First-principles data

## ScMg4Zn5 (P4/mmm)
r2SCAN results
plasma energy ħω_p: 5.92 eV
root-mean-square Fermi velocity: 8.25 ×10⁵ m/s
figure of merit ρ_0λ: 12.6 ×10⁻¹⁶ Ω m²
plasma frequency along the direction where it is lowest: 5.48 eV
largest principal plasma frequency: 6.13 eV
product of resistivity and electron mean free path along the most favourable axis: 12.5 ×10⁻¹⁶ Ω m²

## orthorhombic SiSe2 (Ibam)
r²SCAN+rVV10 and r²SCAN results
Frohlich constant for electrons: 0.522
polaron binding energy for electrons: 28 meV
electron-polaron mass m_pol: 0.73 m₀
Fröhlich coupling constant α for holes: 0.679
hole-polaron binding energy E_b: 36 meV
polaron-renormalised hole mass: 1.5 m₀